DFT results

Compound & Symmetry & Functional & Unit cell volume [Å³] & Number of formula units Z \\
\hline
Bi$_{6}$MgNb$_{3}$O$_{18}$ & P1, triclinic & r2SCAN & 387.8 & 1 \\